DFT results

With r²SCAN+rVV10, we obtain for Ca2 Mg1 Te3 in P6₃/mmc a magnetic moment of 0.00 μB/formula unit.
With PBEsol, we obtain for Ti3C2N in Immm a net magnetic moment per formula unit of 0.00 μB.